DFT results

LaPdIn$_3$ (I4mm, No. 107) by r2SCAN → unit-cell volume (10 atoms) 249.3 Å³
Al3GaN4 (Pm-3m) by LAK → unit cell volume 68.82 Å³, number of formula units Z 1
PdNiGeSi (Pm, No. 6) by PBEsol → unit cell volume 111.2 Å³, number of formula units Z 2, volume per atom 13.90 Å³
In$_4$P$_2$AsSb (P3m1, No. 156) by PET-OMat-S (machine-learned potential) → unit cell volume 237.2 Å³, number of formula units Z 1, volume per atom 29.66 Å³
Au$_4$Mg$_3$In$_5$ (P-43m, No. 215) by OFR2 → cell volume V (12 atoms) 266.2 Å³
Ga$_2$PSb (P3m1, No. 156) by r2SCAN → cell volume 390.5 Å³, number of formula units Z 4
Au3Sn2Bi (P21/m) by PBEsol → cell volume V (Z = 2) 279.1 Å³, volume per atom 23.26 Å³
RbSb$_2$ (C2/m, No. 12) by r2SCAN → unit-cell volume 498.0 Å³, number of atoms in the cell 12